First-principles data

crystal  space group  case  method  remark  result
FeOCl-type INTi  -  H(i) center  HSE06  -  (+1/0) donor level above the valence band 0.55 eV; (+1/0) donor level below the conduction band 0.00 eV
Cr2O8Sr3Y  P1  -  r2SCAN+U  -  average Bader volume of Sr 15.8 Å^3; average Bader volume of Y 13.2 Å^3; average Bader volume of Cr 7.0 Å^3; average Bader volume of O 13.2 Å^3
Al2CMnTa3  Fd-3m  -  r²SCAN  -  magnetization M 0.3 μB/atom
LaZn2  P6/mmm  -  r²SCAN  -  interband part of Im ε(ω) at a photon energy of 3 eV 5.9; interband part of Im ε(ω) at a photon energy of 5 eV 7.7
HgIn2Te4  I-42m  -  r²SCAN  of the electrons alone, at long wavelengths  refractive index (RI) 3.09; birefringence Δn 0.0225
ordered CdTe0.875Se0.125  F-43m  v(Te) center, 4a site at x = 0, y = 0, z = 0, growth conditions giving the lowest defect formation energy  r2SCAN+rVV10 with HSE06 band edges  further charges may be stable  E_f(q = +2, EF = E_VBM) 0.10 eV; E_f(q = 0, EF = E_VBM) 1.54 eV
Sb2SnTe4  P63mc  temperature: 600, bands: hse06, carriers: holes, doping: 19  strained cells' levels (r2SCAN, without spin-orbit coupling)  -  valence-band deformation potential 6.4 eV
La4MnOS6  P63mc  -  r²SCAN  -  elastic stiffness constant C11 122 GPa; elastic stiffness constant C12 56.9 GPa; elastic stiffness constant C13 45.0 GPa; elastic stiffness constant C33 123 GPa; elastic stiffness constant C44 23.3 GPa
I4/mmm Ba2HfS4(001) with a P63mc MgTe(11-20) overlayer  -  -  r2SCAN+rVV10 with HSE06 band edges  -  valence band offset ΔEv (positive if lower in Ba2HfS4) 0.316 eV; conduction band offset ΔEc (positive if lower in Ba2HfS4) 1.81 eV
K3Pt2S4  Cmcm  -  r2SCAN+rVV10  -  absolute value of the spin moment μS at the Pt site (SOC included) 0.18 Bohr magnetons; net spin moment with SOC 0.93 μB per formula unit
AcCe2CuN4  Cmcm  -  r²SCAN  -  mh* along c 1.7 m_0; hole effective mass along a 2.5 m_0; hole effective mass along [010] 14 m_0
O7P4Se  P-1  pressurized to 4 GPa  r2SCAN+D3(BJ)  doubtful  electron effective mass 0.82 m_0
Pt5CuP  P4/mmm  on the lattice of Pt5AgP  PET-OMat-S (machine-learned potential)  -  isotropic shear modulus μ (Hill approximation) 48.25 GPa; VRH Young's modulus 132.0 GPa; single-crystal elastic constant C11 223.3 GPa; single-crystal elastic constant C12 164.3 GPa; single-crystal elastic constant C13 126.4 GPa; single-crystal elastic constant C33 220.2 GPa
Pt2ScSn2V  Pmn21  -  r2SCAN shifted to the HSE06 gap  -  index of refraction along a at a wavelength of 589 nm 3.67; RI at 589 nm (along b) 4.23; nc(589 nm) 3.53
MgHg3Te4  P-43m  self-trapped electron  r2SCAN+rVV10  no self-trapped carrier was found  energy gain of the trapped state over the delocalized state 0.00 eV
MgZn17In  R3m  -  r²SCAN  -  occupation n_3d per Zn atom 10; centroid of the occupied Zn 3d PDOS (EF = 0) -7.95 eV; occupation n_5s per In atom 1.7; centroid of the occupied In 5s PDOS (EF = 0) -5.62 eV; occupation n_5p per In atom 3.2; centroid of the occupied In 5p PDOS (EF = 0) -3.62 eV